First-principles data

Calculations on the 193Ir Mössbauer spectrum of NbIr3 in P63/mmc with r2SCAN meta-GGA yield an Ir isomer shift δ (vs. Ir metal) of 0.60 mm/s.

Calculations on AlCdSbSe in #160 with HSE06 hybrid DFT yield a calculated minimum direct band gap of 1.253 eV.

With HSE06 + SOC, we obtain for conduction-band electrons in CuY2RbS4 in #63 a Seebeck coefficient at 600 K and a carrier concentration of 1e+18 cm⁻³ of -560 μV K⁻¹, a Seebeck coefficient at 600 K and a carrier concentration of 1e+19 cm⁻³ of -363 μV K⁻¹, a Seebeck coefficient at 600 K and a carrier concentration of 1e+20 cm⁻³ of -179 μV K⁻¹ and a Seebeck coefficient at 600 K and a carrier concentration of 1e+21 cm⁻³ of -47 μV K⁻¹.

Calculations on Cs2HfBr5I in I4mm (-1% uniaxial strain along [110]) with HSE06 hybrid DFT yield a calculated E_g of 3.80 eV.

Calculations on TiMn3Ba4O12 in #166 with r2SCAN meta-GGA yield a Weiss temperature of -236 K.

With r2SCAN meta-GGA, we obtain for Zn6PdSr2 in #164 a magnitude of C_Q(Zn) of 8.05 MHz and a highest nuclear quadrupole resonance frequency of zinc of 2.24 MHz.

Calculations on TaPd in P4/nmm with r2SCAN meta-GGA yield a volume per atom of 16.4 Å^3/atom.

Calculations on NpSr3O6 in #148 with r2SCAN meta-GGA yield a Np-projected spin moment magnitude from a calculation with spin-orbit coupling of 0.95 μ_B.